First-principles data

Bi₂AgSrO₆ (space group Cmmm) by DFT-r2SCAN => flat-surface solar absorptance 75 %, visible light transmittance of a film 200 nm thick 11 %
In₃Li (space group Pm3̄m) by r²SCAN+rVV10 => flat-surface solar absorptance 14 %, plasmonic quality factor −ε_1/ε_2 at 532 nm 2.80, R(532 nm) 88 %, visible light transmittance of a film 10 nm thick 17 %, reflectance difference between polarizations at 532 nm 0 points, middle principal plasma frequency normalised by the highest 1
Al₂Pd₂Sr (space group I4/mmm) by DFT-r2SCAN => flat-surface solar absorptance 25 %, plasmonic quality factor −ε_1/ε_2 at 633 nm 1.78, R(633 nm) 78 %, visible light transmittance of a film 10 nm thick 50 %, reflectance difference between polarizations at 633 nm 0 points
SnIn₂Ca (space group P4/mmm) by DFT-r2SCAN => flat-surface solar absorptance 19 %, plasmonic quality factor −ε_1/ε_2 at 532 nm 1.37, R(532 nm) 77 %, visible light transmittance of a film 10 nm thick 22 %, reflectance difference between polarizations at 532 nm 5 points, middle principal plasma frequency normalised by the highest 0.94
NbCoB (space group Pnma) by DFT-r2SCAN => flat-surface solar absorptance 42 %, plasmonic quality factor −ε_1/ε_2 at 250 nm 0.10, R(250 nm) 46 %, visible light transmittance of a film 10 nm thick 18 %, reflectance difference between polarizations at 250 nm 7 points, middle principal plasma frequency normalised by the highest 0.90
κ-Co3AlC (space group Pm-3m) by DFT-r2SCAN => flat-surface solar absorptance 51 %, plasmonic quality factor −ε_1/ε_2 at 633 nm 0.00, R(633 nm) 56 %, visible light transmittance of a film 10 nm thick 25 %, reflectance difference between polarizations at 633 nm 0 points
Hf₃Si₂ (space group P4/mbm) by DFT-r2SCAN => flat-surface solar absorptance 48 %, plasmonic quality factor −ε_1/ε_2 at 633 nm 0.00, R(633 nm) 49 %, reflectance difference between polarizations at 633 nm 0 points, middle principal plasma frequency normalised by the highest 0.82
La4Si3 (space group I-43d), wavelength: 1064, thickness: 10 by DFT-r2SCAN => flat-surface solar absorptance 51 %, visible light transmittance of a film 10 nm thick 28 %, width of the photon-energy interval showing hyperbolic behaviour 0.00 eV, reflectance difference between polarizations at 1064 nm 0 points
PtPdSc₂ (space group P4/mmm) by DFT-r2SCAN => flat-surface solar absorptance 36 %, plasmonic quality factor −ε_1/ε_2 at 633 nm 0.94, R(633 nm) 60 %, visible light transmittance of a film 10 nm thick 56 %, reflectance difference between polarizations at 633 nm 4 points, middle principal plasma frequency normalised by the highest 0.99
hexagonal RhB by DFT-r2SCAN => flat-surface solar absorptance 52 %, plasmonic quality factor −ε_1/ε_2 at 633 nm 0.00, R(633 nm) 42 %, visible light transmittance of a film 10 nm thick 33 %
Hg5O (space group P-3m1) by r²SCAN+rVV10 => flat-surface solar absorptance 34 %, plasmonic quality factor −ε_1/ε_2 at 633 nm 0.54, R(633 nm) 69 %, visible light transmittance of a film 10 nm thick 23 %, reflectance difference between polarizations at 633 nm 1 points, middle principal plasma frequency normalised by the highest 1
Ni₄MgBaP₄ (space group P4/mmm) by DFT-r2SCAN => flat-surface solar absorptance 45 %, plasmonic quality factor −ε_1/ε_2 at 800 nm 0.83, R(800 nm) 62 %, visible light transmittance of a film 10 nm thick 50 %, reflectance difference between polarizations at 800 nm 13 points
Cu₂BaSb₂ (space group P4/nmm) by r²SCAN+rVV10 => flat-surface solar absorptance 49 %, plasmonic quality factor −ε_1/ε_2 at 1550 nm 1.32, R(1550 nm) 80 %, visible light transmittance of a film 10 nm thick 34 %, reflectance difference between polarizations at 1550 nm 15 points, middle principal plasma frequency normalised by the highest 1